Calculated properties

crystal & symmetry & theory & result \\
\hline
K2NaTlO3 & P21/c & r²SCAN & electrons per atom (filled shells, K 3p) 6.0; band centre from the valence band top (filled shells, K 3p) -12.49 eV; electrons per atom (filled shells, Tl 6s) 1.0; band centre from the valence band top (filled shells, Tl 6s) -5.08 eV; electrons per atom (filled shells, Tl 6p) 0.8; band centre from the valence band top (filled shells, Tl 6p) -1.70 eV \\
monoclinic BaPdAuBi2 & #11 & r2SCAN+rVV10 & electrons per atom (filled shells, Bi 6s) 1.8; band centre from the Fermi level (filled shells, Bi 6s) -11.07 eV; electrons per atom (filled shells, Bi 6p) 3.7; band centre from the Fermi level (filled shells, Bi 6p) -2.95 eV \\
monoclinic CsAlVO(PO4)2·H2O & #14 & r2SCAN+U & electrons per atom (filled shells, Cs 5p) 6.0; band centre from the valence band top (filled shells, Cs 5p) -7.15 eV; electrons per atom (filled shells, Al 3p) 0.7; band centre from the valence band top (filled shells, Al 3p) -6.60 eV; electrons per atom (filled shells, V 3d) 3.0; band centre from the valence band top (filled shells, V 3d) -3.15 eV \\
rhombohedral Rb3Np3ZrS8 & #166 & r2SCAN+rVV10 & electrons per atom (filled shells, S 3p) 4.7; band centre from the valence band top (filled shells, S 3p) -3.44 eV \\
trigonal CaInMoF6 & #163 & r2SCAN+U & electrons per atom (filled shells, In 5s) 1.9; band centre from the valence band top (filled shells, In 5s) -1.34 eV; electrons per atom (filled shells, In 5p) 0.3; band centre from the valence band top (filled shells, In 5p) -4.87 eV; electrons per atom (filled shells, Mo 4d) 3.9; band centre from the valence band top (filled shells, Mo 4d) -2.81 eV \\
HfZn4 & Imma & r²SCAN & electrons per atom (filled shells, Hf 5d) 4.1; band centre from the Fermi level (filled shells, Hf 5d) -1.99 eV; electrons per atom (filled shells, Zn 3d) 10; band centre from the Fermi level (filled shells, Zn 3d) -7.42 eV \\
orthorhombic Cs2Au2ZrTe4 & #21 & r2SCAN+rVV10 & electrons per atom (filled shells, Te 5s) 1.8; band centre from the valence band top (filled shells, Te 5s) -10.96 eV; electrons per atom (filled shells, Te 5p) 4.7; band centre from the valence band top (filled shells, Te 5p) -2.27 eV \\
C12H14Br2N2Zn & C2/c & r2SCAN+rVV10 & electrons per atom (filled shells, C 2p) 2.9; band centre from the valence band top (filled shells, C 2p) -4.37 eV; electrons per atom (filled shells, Br 4p) 5.7; band centre from the valence band top (filled shells, Br 4p) -1.44 eV \\
orthorhombic Ca3CrN4 & #62 & r²SCAN & electrons per atom (filled shells, Cr 3d) 4.2; band centre from the valence band top (filled shells, Cr 3d) -3.47 eV; electrons per atom (filled shells, N 2p) 4.4; band centre from the valence band top (filled shells, N 2p) -2.17 eV \\
tetragonal Li6LaPd2 & #123 & r²SCAN & electrons per atom (filled shells, La 5d) 2.1; band centre from the Fermi level (filled shells, La 5d) -2.21 eV; electrons per atom (filled shells, La 4f) 0.2; band centre from the Fermi level (filled shells, La 4f) -2.40 eV; electrons per atom (filled shells, Pd 4d) 9.5; band centre from the Fermi level (filled shells, Pd 4d) -2.95 eV \\
tetragonal Ba4AlAs4 & #137 & r2SCAN+rVV10 & electrons per atom (filled shells, Ba 5p) 6.0; band centre from the Fermi level (filled shells, Ba 5p) -12.93 eV; electrons per atom (filled shells, Al 3p) 2.0; electrons per atom (filled shells, As 4s) 1.7; band centre from the Fermi level (filled shells, As 4s) -9.33 eV; electrons per atom (filled shells, As 4p) 4.6 \\
orthorhombic Ba4Rh & #64 & r2SCAN+rVV10 & electrons per atom (filled shells, Ba 5p) 6.0; band centre from the Fermi level (filled shells, Ba 5p) -14.14 eV; electrons per atom (filled shells, Rh 4d) 9.1; band centre from the Fermi level (filled shells, Rh 4d) -1.80 eV \\
monoclinic Mg3In4Ga & #12 & r²SCAN & electrons per atom (filled shells, Ga 4p) 2.6; band centre from the Fermi level (filled shells, Ga 4p) -3.10 eV \\
tetragonal LiSi (lithium monosilicide) & #88 & r²SCAN & electrons per atom (filled shells, Si 3p) 3.2; band centre from the Fermi level (filled shells, Si 3p) -3.62 eV \\
trigonal SrCd(OH)2Cl2 & #156 & r2SCAN+rVV10 & electrons per atom (filled shells, Cd 4d) 10; band centre from the valence band top (filled shells, Cd 4d) -6.01 eV; electrons per atom (filled shells, O 2p) 5.2; band centre from the valence band top (filled shells, O 2p) -1.91 eV; electrons per atom (filled shells, H 1s) 0.3; band centre from the valence band top (filled shells, H 1s) -4.47 eV \\
tetragonal EuCoSiN & #129 & r²SCAN & electrons per atom (filled shells, Si 3p) 2.4; band centre from the Fermi level (filled shells, Si 3p) -3.86 eV; electrons per atom (filled shells, N 2p) 4.1; band centre from the Fermi level (filled shells, N 2p) -3.38 eV \\
orthorhombic BaSrAgGe3 & #69 & r²SCAN & electrons per atom (filled shells, Ba 5p) 6.0; band centre from the Fermi level (filled shells, Ba 5p) -13.64 eV; electrons per atom (filled shells, Ag 4d) 9.8; band centre from the Fermi level (filled shells, Ag 4d) -5.37 eV; electrons per atom (filled shells, Ge 4s) 1.5; band centre from the Fermi level (filled shells, Ge 4s) -8.66 eV \\
monoclinic Ca8Au2Sn & #12 & r²SCAN & electrons per atom (filled shells, Au 5d) 9.8; band centre from the Fermi level (filled shells, Au 5d) -4.90 eV; electrons per atom (filled shells, Sn 5s) 1.8; band centre from the Fermi level (filled shells, Sn 5s) -7.09 eV; electrons per atom (filled shells, Sn 5p) 4.4; band centre from the Fermi level (filled shells, Sn 5p) -1.75 eV \\
orthorhombic Co3O5F & #31 & r2SCAN+U & electrons per atom (filled shells, Co 3d) 7.0; band centre from the Fermi level (filled shells, Co 3d) -3.49 eV; electrons per atom (filled shells, O 2p) 4.8; band centre from the Fermi level (filled shells, O 2p) -3.88 eV; electrons per atom (filled shells, F 2p) 5.6; band centre from the Fermi level (filled shells, F 2p) -5.90 eV \\
TaNb4Sb4 & I4/m & r²SCAN & electrons per atom (filled shells, Sb 5p) 3.3; band centre from the Fermi level (filled shells, Sb 5p) -3.30 eV \\
tetragonal Y5Os4Ge10 & #127 & r²SCAN & electrons per atom (filled shells, Y 4d) 2.1; band centre from the Fermi level (filled shells, Y 4d) -2.74 eV; electrons per atom (filled shells, Os 5d) 7.2; band centre from the Fermi level (filled shells, Os 5d) -2.59 eV; electrons per atom (filled shells, Ge 4s) 1.4; band centre from the Fermi level (filled shells, Ge 4s) -8.90 eV \\
orthorhombic Rb2MnCrS4 & #70 & r2SCAN+rVV10 & electrons per atom (filled shells, S 3p) 4.8; band centre from the valence band top (filled shells, S 3p) -2.80 eV \\
ScZrRhIr & F-43m & r²SCAN & electrons per atom (filled shells, Ir 5d) 8.0; band centre from the Fermi level (filled shells, Ir 5d) -3.46 eV \\
hexagonal Sm2Mn12P7 & #174 & r²SCAN & electrons per atom (filled shells, Sm 5d) 2.6; band centre from the Fermi level (filled shells, Sm 5d) -3.22 eV; electrons per atom (filled shells, Mn 3d) 5.8; band centre from the Fermi level (filled shells, Mn 3d) -2.82 eV; electrons per atom (filled shells, P 3p) 4.0; band centre from the Fermi level (filled shells, P 3p) -4.71 eV \\